Calculated properties

When CaGeO3 (triclinic, P-1) is measured, the standard entropy is 87.4 J/(mol K) (298 K). DFT-r2SCAN predicts that CaGeO₃ in #88 has a vib. entropy (50 K) of 3.5 J/(mol K), a vib. entropy (100 K) of 17.5 J/(mol K), a vib. entropy (200 K) of 54.5 J/(mol K), a vib. entropy (298 K) of 87.5 J/(mol K), a vib. entropy (600 K) of 161.0 J/(mol K) and a vib. entropy (1000 K) of 221.5 J/(mol K).
r2SCAN+U gives TlFe3(SO4)2(OH)6 in R-3m a vib. entropy (50 K) of 39 J/(mol K), a vib. entropy (100 K) of 117 J/(mol K), a vib. entropy (200 K) of 278 J/(mol K), a vib. entropy (298 K) of 416 J/(mol K), a vib. entropy (600 K) of 741 J/(mol K) and a vib. entropy (1000 K) of 1022 J/(mol K).